Simulation summary

Calculations on cesium bismuth tantalum chloride (Cs4BiTaCl12) [P-3m1] with PW91 yield a unit-cell volume of 635.9 Å³ and a number of formula units Z of 1.
With revTPSS, we obtain for Ga2CS [P3m1] a unit-cell volume (Z = 1) of 64.29 Å³.